Au2AsSe (space group R-3m, No. 166) was studied in HSE, where its unit cell volume (hexagonal axes) equals 236.8 Å³ and its number of formula units Z equals 3.

PtS2 (space group P-3m1, No. 164) was studied in r2SCAN+rVV10 (remark: doubtful: it relaxed to a cell whose proportions differ from the given one's by over 8%), where its unit cell volume (Z = 1) equals 56.13 Å³ and its volume per atom equals 18.71 Å³.